tetragonal Ag2(NH3)4SO4 (space group P-42_1c) was studied in r²SCAN+rVV10, where its vibrational free energy at 50 K equals 210 meV per atom, its vibrational free energy at 100 K equals 208 meV per atom, its vibrational free energy at 200 K equals 200 meV per atom, its vibrational free energy at 298 K equals 188 meV per atom, its vibrational free energy at 600 K equals 127 meV per atom and its vibrational free energy at 1000 K equals 9 meV per atom.
rhombohedral MnHf(SO4)3 (space group R3c) was studied in r²SCAN+U, where its vibrational free energy at 50 K equals 93 meV per atom, its vibrational free energy at 100 K equals 91 meV per atom, its vibrational free energy at 200 K equals 80 meV per atom, its vibrational free energy at 298 K equals 63 meV per atom, its vibrational free energy at 600 K equals -19 meV per atom and its vibrational free energy at 1000 K equals -179 meV per atom.
Pt (space group Fm-3m) was studied in r²SCAN, where its vibrational free energy at 50 K equals 21 meV per atom, its vibrational free energy at 100 K equals 15 meV per atom, its vibrational free energy at 200 K equals -11 meV per atom, its vibrational free energy at 298 K equals -49 meV per atom, its vibrational free energy at 600 K equals -209 meV per atom and its vibrational free energy at 1000 K equals -480 meV per atom.
Within r²SCAN, monoclinic Y2ZnO4 (space group C2/m) is found to have a vibrational free energy at 50 K of 58 meV per atom, a vibrational free energy at 100 K of 56 meV per atom, a vibrational free energy at 200 K of 46 meV per atom, a vibrational free energy at 298 K of 27 meV per atom, a vibrational free energy at 600 K of -68 meV per atom and a vibrational free energy at 1000 K of -250 meV per atom.